Simulation summary

Calculations on antifluorite Li2Te in Fm-3m with PBEsol yield a volume of the conventional unit cell of 267.8 Å³ and a number of atoms in the cell of 12.
With PET-MAD-S 1.6 (machine-learned potential), we obtain for MgYCu in P-62m a volume of the conventional unit cell of 192.0 Å³ and a number of atoms in the cell of 9.
With r2SCAN, we obtain for CaLa2Rh4Sb3 in P-4m2 a volume of the conventional unit cell (10 atoms) of 221.2 Å³.
With PET-MAD-S 1.6+D3(BJ) (machine-learned potential), we obtain for FrRbAg2Te2 in C2/m a volume of the conventional unit cell (12 atoms) of 431.1 Å³ and a volume per atom of 35.92 Å³.
With PBEsol, we obtain for Cu4ZnZr in F-43m a volume of the conventional unit cell (24 atoms) of 320.4 Å³.
With r2SCAN, we obtain for As2IrLa in R-3m a volume of the conventional unit cell (hexagonal axes, 12 atoms) of 247.4 Å³.
With N12, we obtain for Hg4MgSe6Zn in Cm a volume of the conventional unit cell (24 atoms) of 661.8 Å³.
Calculations on Hg2SSe3Te2 in Cm with HSE06+D3 yield a volume of the conventional unit cell of 436.8 Å³, a number of formula units Z of 2 and a volume per atom of 27.30 Å³.
Calculations on Zn7Al in P-6m2 with PET-MAD-S 1.6 (machine-learned potential) yield a volume of the conventional unit cell of 121.2 Å³ and a number of atoms in the cell of 8.
Calculations on C4WZr3 in P63/mmc with r2SCAN yield a volume of the conventional unit cell (16 atoms) of 195.2 Å³.
Calculations on GeSe2Sr in Pmc21 with r2SCAN+rVV10 yield a volume of the conventional unit cell (Z = 2) of 206.5 Å³.
With r2SCAN+D3(BJ), we obtain for AlB7N4P4 in Cm a volume of the conventional unit cell (32 atoms) of 348.5 Å³.